First-principles data

3R delafossite YCuO2
functional: HSE06
volume of the conventional unit cell (hexagonal axes, 12 atoms): 183.8 Å³

Ba1 H3 N3 Sr5 (space group P31m, No. 157)
functional: HSE06
volume of the conventional unit cell: 242.3 Å³
number of formula units Z: 1